compound	space group	system	theory	result
ordered Hf0.5Ti1.5P (100)	I4mm	5.4 Å film	DFT-HSE06	calculated Eg 0.00 eV
Sc3Rh2	P-3m1	-	DFT-r2SCAN	calculated Eg 0.00 eV
HfCuAu	P4/mmm	-	DFT-r2SCAN	interband part of Im ε(ω) at a photon energy of 3 eV 14; interband part of Im ε(ω) at a photon energy of 5 eV 11
CdTiO3	Pnma	-	r2SCAN shifted to the HSE06 gap	direct absorption onset at α = 1 μm⁻¹ 3.94 eV; calculated energy difference ΔE (absorption onset minus band gap) 0.21 eV; direct absorption onset at α = 10 μm⁻¹ 4.08 eV; direct optical absorption coefficient α at λ = 589 nm 0.00 per μm; photovoltaic efficiency limit of a 0.5 μm film from direct optical transitions 0.1 %